Computed values

* amorphous TiO2, Os on Ti's site: HSE06 hybrid DFT (remark: this method missed its lab check; a learned potential made the glass) 1σ site-to-site variation in the vertical trap level above EV, charge state change -2 to -1 0.15 eV
* non-crystalline Ta₂O₅, Co_Ta center: HSE06 hybrid DFT (remark: this method missed its lab check; a learned potential made the glass) 1σ site-to-site variation in the vertical trap level above EV, charge state change 0 to -1 0.66 eV, 1σ site-to-site variation in the vertical trap level above EV, charge state change -1 to -2 0.53 eV, 1σ site-to-site variation in the vertical trap level above EV, charge state change -2 to -3 0.22 eV, 1σ site-to-site variation in the vertical trap level above EV, charge state change -3 to -2 0.19 eV